Compound, Space group, Method, CIE L*, Redness (a*), b* value, C*ab
Pt3RhSi4, No. 6, r2SCAN meta-GGA, 71, 1, -3, 3
Zn2IrBaGe, No. 123, r2SCAN meta-GGA, 68, 0.00, -4, 4
AlIn2Ag, No. 160, r2SCAN meta-GGA, 93, -1, -1, 1
testibiopalladite (PdSbTe), -, r2SCAN meta-GGA, 77, 2, -7, 7
AgSrP, No. 187, r2SCAN meta-GGA, 70, -3, -6, 6
RhRuTiSc, No. 99, r2SCAN meta-GGA, 76, 1, -1, 1
Ir3Zr4, No. 166, r2SCAN meta-GGA, 75, 2, 9, 9
Sn4InNi2Y4, No. 12, r2SCAN meta-GGA, 76, 0.00, 2, 2
Ir4La2Ge3P, No. 115, r2SCAN meta-GGA, 72, 4, 1, 4
Hf4O, Cmce, r2SCAN meta-GGA, 78, 0.00, -2, 2
Zn2RuMg, No. 123, r2SCAN meta-GGA, 69, 3, -2, 4
GaZnPt2La, No. 119, r2SCAN meta-GGA, 73, 18, 3, 18
Sn2InSc3, No. 15, r2SCAN meta-GGA, 79, -1, 0.00, 1
LiTbCu2P2, P-3m1, r2SCAN meta-GGA, 71, 2, 0.00, 2
TiTa3B8, P6/mmm, r2SCAN meta-GGA, 85, -3, 9, 9
NiSr2AsN, No. 123, r2SCAN meta-GGA, 75, -2, 2, 3